| Crystal | Space group | Functional | Energy above the ground-state hull [meV atom⁻¹] | Energy of cohesion [eV/atom] | Electronic density of states at the Fermi level N(E_F) [per eV per atom] | Unrenormalized Sommerfeld coefficient γ_0 [mJ/(mol K²)] | Mass per unit volume [g/cm³] |
|---|---|---|---|---|---|---|---|
| MgScY2 | P4/mmm, tetragonal | DFT (r2SCAN) | 44 | 3.51 | 0.87 | 8.24 | 3.59 |